Within DFT (r2SCAN), TaNb2Pt3 (Pmma) is found to have a Nb–Nb nearest-neighbor distance of 2.74 Å, a Pt–Pt nearest-neighbor distance of 2.80 Å and a Ta–Ta nearest-neighbor distance of 2.80 Å.
Within r2SCAN+U, SrCa7Mn8O21 (P1) is found to have a shortest Mn–O distance of 1.83 Å, a shortest Ca–O distance of 2.23 Å and a shortest Sr–O distance of 2.47 Å.
Within r2SCAN+rVV10, K2ZrTeS2 (Cmcm) is found to have a shortest Zr–S distance of 2.52 Å, a shortest Zr–Te distance of 2.70 Å and a shortest K–S distance of 3.23 Å.
NiCu5Au4 (P4/mmm) was studied in DFT (r2SCAN), where its shortest Ni–Cu distance equals 2.44 Å and its shortest Cu–Au distance equals 2.69 Å.
Cs2KSn2Br7 (I4/mmm) was studied in r2SCAN+rVV10, where its shortest Sn–Br distance equals 2.88 Å, its shortest Cs–Br distance equals 3.54 Å and its shortest K–Br distance equals 3.95 Å.
Hf3C2S (P6_3/mmc) was studied in DFT (r2SCAN), where its shortest Hf–C distance equals 2.24 Å and its shortest Hf–S distance equals 2.67 Å.
MoOF2 (Immm) was studied in r2SCAN+U+rVV10, where its shortest Mo–O distance equals 1.89 Å and its shortest Mo–F distance equals 2.07 Å.
Within DFT (r2SCAN), LiCuNp2O2Se2 (P-4m2) is found to have a shortest Np–O distance of 2.35 Å, a shortest Cu–Se distance of 2.50 Å and a shortest Li–Se distance of 2.50 Å.
SrZn2Ga5 (Immm) was studied in DFT (r2SCAN), where its shortest Zn–Ga distance equals 2.50 Å and its shortest Sr–Zn distance equals 3.35 Å.
Within r2SCAN+rVV10, C28H34CdN6O10 (P-1) is found to have a shortest H–O distance of 0.98 Å, a shortest N–H distance of 1.03 Å, a shortest H–C distance of 1.08 Å, a shortest C–O distance of 1.22 Å, a shortest N–C distance of 1.33 Å and a C–C nearest-neighbor distance of 1.38 Å.
UOI (C2/m) was studied in r2SCAN+rVV10, where its shortest U–O distance equals 2.33 Å and its shortest U–I distance equals 3.15 Å.
Within DFT (r2SCAN), Ca5Ti2N6 (P-1) is found to have a shortest Ti–N distance of 1.85 Å and a shortest Ca–N distance of 2.27 Å.
Within r2SCAN+rVV10, GeSiTe3 (P-31m) is found to have a Si–Si nearest-neighbor distance of 2.31 Å, a shortest Si–Te distance of 2.51 Å and a shortest Ge–Te distance of 2.93 Å.
Within r2SCAN+rVV10, KReCl6 (F-43m) is found to have a shortest Re–Cl distance of 2.32 Å and a shortest K–Cl distance of 3.39 Å.
Within DFT (r2SCAN), RuOsP4 (P2/m) is found to have a P–P nearest-neighbor distance of 2.24 Å, a shortest Ru–P distance of 2.35 Å and a shortest Os–P distance of 2.36 Å.
Within DFT (r2SCAN), Nb2RuPtSn2 (I-42d) is found to have a shortest Nb–Ru distance of 2.66 Å, a shortest Ru–Sn distance of 2.68 Å and a shortest Pt–Sn distance of 2.70 Å.
Within DFT (r2SCAN), Ca2SnSbO6 (P2_1/m) is found to have a shortest Sn–O distance of 2.08 Å, a shortest Sb–O distance of 2.09 Å and a shortest Ca–O distance of 2.33 Å.
CrTiBr6 (C2/c) was studied in r2SCAN+U+rVV10, where its shortest Cr–Br distance equals 2.51 Å and its shortest Ti–Br distance equals 2.57 Å.
NaLiGeF6 (P312) was studied in DFT (r2SCAN), where its shortest Ge–F distance equals 1.80 Å, its shortest Li–F distance equals 2.00 Å and its shortest Na–F distance equals 2.31 Å.
MgGaAlS4 (I-4) was studied in DFT (r2SCAN), where its shortest Al–S distance equals 2.26 Å, its shortest Ga–S distance equals 2.29 Å and its shortest Mg–S distance equals 2.46 Å.
Within DFT (r2SCAN), CuPd2Se2 (Ibam) is found to have a Cu–Cu nearest-neighbor distance of 2.45 Å, a shortest Cu–Se distance of 2.49 Å and a shortest Pd–Se distance of 2.51 Å.
Within DFT (r2SCAN), AgBS2 (I-42d) is found to have a shortest B–S distance of 1.95 Å and a shortest Ag–S distance of 2.55 Å.
Within r2SCAN+rVV10, Sr2MgSbAs (Cmc2_1) is found to have a shortest Mg–As distance of 2.67 Å, a shortest Mg–Sb distance of 2.94 Å and a shortest Sr–As distance of 3.06 Å.
TiNbWIr (F-43m) was studied in DFT (r2SCAN), where its shortest Nb–Ir distance equals 2.74 Å, its shortest Nb–W distance equals 2.74 Å and its shortest Ti–W distance equals 2.74 Å.